Calculated properties

monoclinic HfTe$_{3}$(001)/SiC(100) (F-43m) interface; r2SCAN+rVV10 with HSE06 band edges (remark: this method failed a lab check: a barrier's change between two metals on one substrate); E$_{c}$ − E$_{F}$ at the interface -0.144 eV; E$_{F}$ − E$_{v}$ at the interface 2.37 eV
K-terminated cubic perovskite-structured KMgF$_{3}$(001) covered by Ru(0001); r2SCAN+rVV10 with HSE06 band edges; E$_{c}$ − E$_{F}$ at the interface 5.59 eV
Pm-3m NdCd(110) on P-3m1 SrZn2As2(0001); r2SCAN+rVV10 with HSE06 band edges (remark: this method failed a lab check: a barrier's change between two metals on one substrate; 4f levels left out); E$_{c}$ − E$_{F}$ at the interface 0.61 eV; E$_{F}$ − E$_{v}$ at the interface 0.48 eV
Fm-3m Au(111) on Pbca HfO2(010), fit 2; r2SCAN+rVV10 with HSE06 band edges (remark: this method failed a lab check: a barrier's change between two metals on one substrate); E$_{c}$ − E$_{F}$ at the interface 2.32 eV; E$_{F}$ − E$_{v}$ at the interface 3.69 eV; vs experimental value: Au on HfO2: Schottky barrier for electrons 3.7 eV (ALD film on (100) Si, internal photoemission)
interface between YCo$_{5}$ and 4H-SiC(0001); r2SCAN with HSE06 band edges (remark: this method failed its lab check); E$_{c}$ − E$_{F}$ at the interface 1.40 eV; E$_{F}$ − E$_{v}$ at the interface 1.74 eV
tetragonal CoPt(100)/cubic AlAs(110) interface, coincidence cell 2; r2SCAN+rVV10 with HSE06 band edges (remark: this method failed a lab check: a barrier's change between two metals on one substrate); E$_{c}$ − E$_{F}$ at the interface 0.907 eV; E$_{F}$ − E$_{v}$ at the interface 1.07 eV
monoclinic Pt$_{3}$Si(10-1)/trigonal Si$_{3}$N$_{4}$(10-10) interface; r2SCAN+rVV10 with HSE06 band edges (remark: this method failed a lab check: a barrier's change between two metals on one substrate); E$_{c}$ − E$_{F}$ at the interface 4.37 eV; E$_{F}$ − E$_{v}$ at the interface 1.77 eV
cubic LaNi$_{2}$(100)/cubic MgS(100) interface; r2SCAN+rVV10 with HSE06 band edges (remark: this method failed a lab check: a barrier's change between two metals on one substrate); E$_{c}$ − E$_{F}$ at the interface 1.01 eV; E$_{F}$ − E$_{v}$ at the interface 2.83 eV
interface between ZrGe and GaSb(110); r2SCAN with HSE06 band edges (remark: this method failed its lab check); E$_{c}$ − E$_{F}$ at the interface 0.29 eV; E$_{F}$ − E$_{v}$ at the interface 0.25 eV
a-Er$_{0.6}$La$_{0.4}$O$_{1.5}$/4H-SiC interface; r2SCAN with hybrid band edges (remark: a learned potential made the glass; this method failed a lab check: barrier for electrons; 4f levels left out); conduction-band offset ΔE$_{c}$ (insulator relative to the semiconductor) 0.263 eV
cubic YPd$_{3}$(100)/tetragonal Cu$_{2}$CdGeSe$_{4}$(001) interface; r2SCAN+rVV10 with HSE06 band edges (remark: this method failed a lab check: a barrier's change between two metals on one substrate); E$_{c}$ − E$_{F}$ at the interface 0.27 eV; E$_{F}$ − E$_{v}$ at the interface 0.56 eV
interface between PdIn and GaAs(001); r2SCAN with HSE06 band edges (remark: this method failed a lab check: a barrier's change between two contacts on one III–V crystal; this method failed a lab check: a barrier's change between two nitrides or other such compounds on Si or Ge); E$_{c}$ − E$_{F}$ at the interface 0.70 eV; E$_{F}$ − E$_{v}$ at the interface 0.52 eV
amorphous Hf0.7Ga0.3O1.85 on In2AsP; r2SCAN with hybrid band edges (remark: a learned potential made the glass; this method failed its lab check); conduction-band offset ΔE$_{c}$ (insulator relative to the semiconductor) 2.627 eV; valence-band offset ΔE$_{v}$ (barrier for holes) 2.598 eV
M′-fergusonite-structured YTaO$_{4}$(−111) covered by In(101); r2SCAN+rVV10 with HSE06 band edges; E$_{c}$ − E$_{F}$ at the interface 1.52 eV
orthorhombic NiSi(001)/cubic CaF$_{2}$(111) interface; r2SCAN+rVV10 with HSE06 band edges (remark: this method failed a lab check: a barrier's change between two metals on one substrate); E$_{c}$ − E$_{F}$ at the interface 2.82 eV; E$_{F}$ − E$_{v}$ at the interface 6.68 eV
orthorhombic Ni$_{2}$Si(101)/orthorhombic CsO(010) interface; r2SCAN+rVV10 with HSE06 band edges (remark: this method failed a lab check: a barrier's change between two metals on one substrate); E$_{c}$ − E$_{F}$ at the interface 2.52 eV; E$_{F}$ − E$_{v}$ at the interface 0.71 eV
orthorhombic NiSi(001)/tetragonal Sr$_{2}$ZnN$_{2}$(001) interface; r2SCAN+rVV10 with HSE06 band edges (remark: this method failed a lab check: a barrier's change between two metals on one substrate); E$_{c}$ − E$_{F}$ at the interface 0.644 eV; E$_{F}$ − E$_{v}$ at the interface 0.977 eV
tetragonal IrO$_{2}$(110)/cubic CaTe(100) interface; r2SCAN+rVV10 with HSE06 band edges (remark: this method failed a lab check: a barrier's change between two metals on one substrate); E$_{c}$ − E$_{F}$ at the interface 1.65 eV; E$_{F}$ − E$_{v}$ at the interface 0.371 eV
interface between Tl and InGaAs$_{2}$(001); r2SCAN with HSE06 band edges (remark: this method failed a lab check: a barrier's change between two contacts on one III–V crystal; this method failed a lab check: a barrier's change between two nitrides or other such compounds on Si or Ge); E$_{c}$ − E$_{F}$ at the interface -0.0330 eV; E$_{F}$ − E$_{v}$ at the interface 0.552 eV
tetragonal Ti$_{5}$Si$_{4}$(001)/cubic CaO(100) interface; r2SCAN+rVV10 with HSE06 band edges (remark: this method failed a lab check: a barrier's change between two metals on one substrate); E$_{c}$ − E$_{F}$ at the interface 1.65 eV; E$_{F}$ − E$_{v}$ at the interface 3.66 eV
cubic TiC(100)/SiO$_{2}$(001) (I-42d) interface; r2SCAN+rVV10 with HSE06 band edges (remark: this method failed a lab check: a barrier's change between two metals on one substrate); E$_{c}$ − E$_{F}$ at the interface 3.97 eV; E$_{F}$ − E$_{v}$ at the interface 3.85 eV
hexagonal AuSn(0001)/cubic LaN(100) interface; r2SCAN+rVV10 with HSE06 band edges (remark: this method failed a lab check: a barrier's change between two metals on one substrate); E$_{c}$ − E$_{F}$ at the interface -0.32 eV; E$_{F}$ − E$_{v}$ at the interface 0.96 eV
interface between ScAs and 6H-SiC(0001); r2SCAN with HSE06 band edges (remark: this method failed its lab check); E$_{c}$ − E$_{F}$ at the interface 1.01 eV; E$_{F}$ − E$_{v}$ at the interface 1.90 eV
hexagonal Ti$_{3}$Al(0001)/cubic AlAs(110) interface; r2SCAN+rVV10 with HSE06 band edges (remark: this method failed a lab check: a barrier's change between two metals on one substrate); E$_{c}$ − E$_{F}$ at the interface 0.664 eV; E$_{F}$ − E$_{v}$ at the interface 1.32 eV
orthorhombic Ni$_{2}$Si(100)/tetragonal BaHBr(001) interface; r2SCAN+rVV10 with HSE06 band edges (remark: this method failed a lab check: a barrier's change between two metals on one substrate); E$_{c}$ − E$_{F}$ at the interface 1.93 eV; E$_{F}$ − E$_{v}$ at the interface 2.15 eV
orthorhombic Co$_{2}$Si(100)/cubic In$_{2}$O$_{3}$(100) interface; r2SCAN+rVV10 with HSE06 band edges (remark: this method failed a lab check: a barrier's change between two metals on one substrate); E$_{c}$ − E$_{F}$ at the interface -0.165 eV; E$_{F}$ − E$_{v}$ at the interface 2.77 eV
interface between V and AlN(0001); r2SCAN with HSE06 band edges (remark: this method failed its lab check); E$_{c}$ − E$_{F}$ at the interface 2.82 eV; E$_{F}$ − E$_{v}$ at the interface 2.79 eV
interface between Li and Si(110); r2SCAN with HSE06 band edges; E$_{c}$ − E$_{F}$ at the interface 0.29 eV; E$_{F}$ − E$_{v}$ at the interface 0.83 eV
interface between NbGa$_{3}$ and diamond(001); r2SCAN with HSE06 band edges (remark: this method failed its lab check); E$_{c}$ − E$_{F}$ at the interface 3.80 eV; E$_{F}$ − E$_{v}$ at the interface 1.50 eV
interface between LaGa$_{2}$ and β-Ga$_{2}$O$_{3}$(100); r2SCAN with HSE06 band edges (remark: this method failed its lab check); E$_{c}$ − E$_{F}$ at the interface 0.09 eV; E$_{F}$ − E$_{v}$ at the interface 4.09 eV
Fm-3m Au(111) on Fm-3m Na2O(111); r2SCAN+rVV10 with HSE06 band edges (remark: this method failed a lab check: a barrier's change between two metals on one substrate); E$_{c}$ − E$_{F}$ at the interface 2.66 eV; E$_{F}$ − E$_{v}$ at the interface 0.928 eV
monolayer MoSi2N4 on MoSi2(110); r2SCAN+rVV10 with HSE06 band edges (remark: this method failed a lab check: a barrier's change between two contacts, against spectra); E$_{c}$ − E$_{F}$ at the interface 0.205 eV; E$_{F}$ − E$_{v}$ at the interface 2.172 eV